## fergusonite lutetium orthoniobate (space group C2/c), vacancy-mediated lutetium self-diffusion, ion charge: 3, path: the easiest that leads in all three directions
r2SCAN on a learned potential's paths results
migration energy for three-dimensional diffusion: 4.01 eV

## hexagonal niobium disilicide, vacancy-mediated silicon self-diffusion, path: the easiest that leads in all three directions
r2SCAN on a learned potential's paths results
migration energy for three-dimensional diffusion: 0.88 eV

## orthorhombic titanium ruthenium oxide (TiRu3O8) (space group Immm), vacancy-mediated oxygen self-diffusion, path: the easiest that leads in all three directions
r2SCAN on a learned potential's paths results
migration energy for three-dimensional diffusion: 1.83 eV

## double perovskite SFWO, vacancy-mediated strontium self-diffusion, ion charge: 2, path: the easiest that leads in all three directions
r2SCAN+U on a learned potential's paths results
migration energy for three-dimensional diffusion: 2.76 eV

## monoclinic SrMoO3 (strontium molybdenum trioxide) (space group C2/m), vacancy-mediated strontium self-diffusion, ion charge: 2, path: the easiest that leads in all three directions
r2SCAN+U on a learned potential's paths results
migration energy for three-dimensional diffusion: 3.48 eV